DFT results

- Bi6Zn2Ru8O27 [C2]: DFT (r2SCAN) density 8.14 g/cm³, energy above competing phases 44 meV/atom, cohesive energy 4.56 eV/atom, states at Fermi level 0.13 per eV per atom
- AuSi2P3 [P3m1]: HSEsol density 5.21 g/cm³, energy above competing phases 124 meV/atom
- FePtGa [P63/mmc]: DFT (r2SCAN) density 12.44 g/cm³, energy above competing phases 87 meV/atom, cohesive energy 4.78 eV/atom, states at Fermi level 0.54 per eV per atom
- InGeSe3 [R-3]: DFT (r2SCAN) density 5.26 g/cm³, energy above competing phases -32 meV/atom, cohesive energy 3.29 eV/atom
- Ta2FeSi2 [P4/mbm]: DFT (r2SCAN) density 11.17 g/cm³, mean distance to the nearest neighbour 2.400 Å, lattice constant a 5.891 Å, lattice constant c 4.061 Å, mean distance from the Fe site to its 4 nearest neighbours 2.268 Å
- CaO2 [I4/mmm]: DFT (r2SCAN) density 3.33 g/cm³, energy above competing phases 80 meV/atom, cohesive energy 4.67 eV/atom [expt.: density 3.23 g/cm³]
- Mg3Pd3In2 [Immm]: DFT (r2SCAN) (remark: elastically unstable) density 6.94 g/cm³
- Zr3TeO8 [P21]: DFT (r2SCAN) density 5.89 g/cm³, cohesive energy 6.53 eV/atom